Computed values

* ordered Ag2Te0.5Se2.5(001) surface (space group I4/m), outermost layer Ag4TeSe5, subsurface Ag4TeSe5: DFT (r2SCAN) outer atoms move out from slab middle (Ag) -0.16 Å, outer atoms move out from slab middle (Te) 0.26 Å
* bismuthinite (Bi2S3), (201) facet, outermost layer S, subsurface 2 Bi: r2SCAN+rVV10 outer atoms move out from slab middle (S) -0.09 Å